Compound  Symmetry  Method  Absolute reflectance anisotropy between polarizations at 555 nm [points]
Sr₃Bi₂Br₂  P4/nmm  r²SCAN+rVV10  13
Cd₃Ni₂InO₆  C2/m  r2SCAN meta-GGA  1